Calculated properties

formula  space group  case  method  result
monoclinic TiIrZn₂  P2₁/m  -  r2SCAN  formation energy -0.50 eV/atom
antifluorite Li2S  Fm-3m  -  HSE06  calculated band-gap energy 4.33 eV
PtTiSe4  P2/m  -  r²SCAN+rVV10  E_hull 77 meV atom⁻¹; cohesive energy per atom 4.44 eV/atom; density 6.99 g/cm³; energy of formation including the spin-orbit interaction -0.792 eV/atom
Ta8Ru  I4/mmm  (110) surface, 20.7 Å film  r²SCAN+SOC  N(E) within ~0.2 eV of E_F 0.942 states/eV per atom